DFT results

When orthorhombic TiLaSbO₆ (Pna2₁) is calculated with r2SCAN shifted to the HSE06 gap, the RI at 589 nm (along a) is 2.09, the refractive index n along [010] at λ = 589 nm is 2.13 and the index of refraction along c at a wavelength of 589 nm is 2.18.
When monoclinic ordered BBr₂Cl (Pm) is calculated with r2SCAN+rVV10 shifted to the HSE06 gap, the refractive index n along [010] at λ = 589 nm is 1.61, the refractive index (589 nm, 28° from c) is 1.84 and the 589 nm refractive index along an indicatrix axis inclined at 58° to a is 1.87.
We ran r2SCAN shifted to the HSE06 gap on monoclinic NbZrBi₃O₉ (P2₁) and found that its index of refraction at 589 nm for light polarized perpendicular to the ab-plane is 2.35, its refractive index n along [010] at λ = 589 nm is 2.37 and its RI at 589 nm (along a) is 2.39.
When ScGaTe3 (Pnma) is calculated with r2SCAN+rVV10 shifted to the HSE06 gap, the RI at 589 nm (along a) is 3.61, the refractive index n along [010] at λ = 589 nm is 3.54 and the index of refraction along c at a wavelength of 589 nm is 3.58.
We ran r2SCAN+rVV10 shifted to the HSE06 gap on trigonal PbLiCsCl₆ (P312) and found that its ordinary-ray index of refraction at a wavelength of 589 nm is 1.86 and its index of refraction along c at a wavelength of 589 nm is 1.80.
When monoclinic CoBaSbO₅ (C2/c) is calculated with r2SCAN+U shifted to the HSE06 gap, the refractive index (589 nm, 19° from c) is 1.97, the 589 nm refractive index along an indicatrix axis inclined at 40° to a is 2.11 and the refractive index n along [010] at λ = 589 nm is 2.13.
When monoclinic LiC₂O₂ (C2/m) is calculated with r2SCAN shifted to the HSE06 gap, the refractive index (589 nm, 22° from c) is 1.48, the refractive index n along [010] at λ = 589 nm is 2.02 and the 589 nm refractive index along an indicatrix axis inclined at 34° to a is 2.03.
We ran r2SCAN+rVV10 shifted to the HSE06 gap on trigonal ZrUAcS₆ (P-31c) and found that its ordinary-ray index of refraction at a wavelength of 589 nm is 2.70 and its index of refraction along c at a wavelength of 589 nm is 2.54.
We ran r2SCAN shifted to the HSE06 gap on Mg2SnSiP4 (I-4) and found that its ordinary-ray index of refraction at a wavelength of 589 nm is 3.09 and its index of refraction along c at a wavelength of 589 nm is 3.17.
We ran r2SCAN+rVV10 shifted to the HSE06 gap on triclinic C₁₂H₁₄FeN₂O₂S₂ (P-1) and found that its refractive index (589 nm, 43° from c) is 1.86, its refractive index n at 55° from [010] (λ = 589 nm) is 1.94 and its 589 nm refractive index along an indicatrix axis inclined at 35° to a is 1.96.
We ran r2SCAN+U shifted to the HSE06 gap on monoclinic VCaSi₂O₇ (C2) and found that its refractive index (589 nm, 40° from c) is 1.86, its refractive index n along [010] at λ = 589 nm is 1.89 and its 589 nm refractive index along an indicatrix axis inclined at 30° to a is 2.01.
We ran r2SCAN+rVV10 shifted to the HSE06 gap on monoclinic PuTeCl (P2₁/m) and found that its refractive index (589 nm, 43° from c) is 2.61, its refractive index n at 36° from [010] (λ = 589 nm) is 2.84 and its 589 nm refractive index along an indicatrix axis inclined at 9° to a is 3.49.
We ran r2SCAN+U shifted to the HSE06 gap on triclinic Fe₂RaF₇ (P-1) and found that its refractive index n at 44° from [010] (λ = 589 nm) is 1.61, its 589 nm refractive index along an indicatrix axis inclined at 51° to a is 1.62 and its 589 nm refractive index along an indicatrix axis inclined at 40° to a is 1.64.
We ran r2SCAN+U shifted to the HSE06 gap on hexagonal TiMn₃O₈ (P6₃mc) and found that its ordinary-ray index of refraction at a wavelength of 589 nm is 2.67 and its index of refraction along c at a wavelength of 589 nm is 2.53.
We ran r2SCAN shifted to the HSE06 gap on CaBiF5 (P21/c) and found that its 589 nm refractive index along an indicatrix axis inclined at 11° to a is 1.64, its refractive index n along [010] at λ = 589 nm is 1.68 and its refractive index (589 nm, 13° from c) is 1.68.
When Ba3U2P2O5 (I4/mmm) is calculated with r2SCAN shifted to the HSE06 gap, the ordinary-ray index of refraction at a wavelength of 589 nm is 2.78 and the index of refraction along c at a wavelength of 589 nm is 3.78.
When tetragonal CaRbCsBr₄ (I4mm) is calculated with r2SCAN+rVV10 shifted to the HSE06 gap, the ordinary-ray index of refraction at a wavelength of 589 nm is 1.69 and the index of refraction along c at a wavelength of 589 nm is 1.70.
When monoclinic ordered Sr₀.₅Ca₀.₅SnBr₄ (P2/m) is calculated with r2SCAN+rVV10 shifted to the HSE06 gap, the 589 nm refractive index along an indicatrix axis inclined at 43° to a is 2.10, the refractive index (589 nm, 44° from c) is 2.14 and the refractive index n along [010] at λ = 589 nm is 2.15.
We ran r2SCAN+rVV10 shifted to the HSE06 gap on C4H10Cl2N10Zn (C2/c) and found that its refractive index n along [010] at λ = 589 nm is 1.64, its refractive index (589 nm, 20° from c) is 1.68 and its 589 nm refractive index along an indicatrix axis inclined at 53° to a is 1.81.
When monoclinic MgN₂I₂ (C2/m) is calculated with r2SCAN+rVV10 shifted to the HSE06 gap, the refractive index (589 nm, 22° from c) is 1.83, the refractive index n along [010] at λ = 589 nm is 1.89 and the 589 nm refractive index along an indicatrix axis inclined at 14° to a is 1.93.
We ran r2SCAN shifted to the HSE06 gap + spin-orbit coupling on tetragonal Os₂K₄OCl₁₀ (I4/mmm) and found that its ordinary-ray index of refraction at a wavelength of 589 nm is 1.91 and its index of refraction along c at a wavelength of 589 nm is 4.83.
When monoclinic Mo₃TiSr₄O₁₂ (P2/m) is calculated with r2SCAN+U shifted to the HSE06 gap, the refractive index (589 nm, 41° from c) is 1.23, the 589 nm refractive index along an indicatrix axis inclined at 41° to a is 2.46 and the refractive index n along [010] at λ = 589 nm is 2.62.
We ran r2SCAN shifted to the HSE06 gap on orthorhombic calcium chromate(VI) (Cmcm) and found that its RI at 589 nm (along a) is 2.10, its refractive index n along [010] at λ = 589 nm is 2.20 and its index of refraction along c at a wavelength of 589 nm is 2.09.
We ran r2SCAN+rVV10 shifted to the HSE06 gap on monoclinic C₅H₁₀Cl₂O₂ (Cc) and found that its 589 nm refractive index along an indicatrix axis inclined at 40° to a is 1.59, its refractive index n along [010] at λ = 589 nm is 1.62 and its refractive index (589 nm, 48° from c) is 1.66.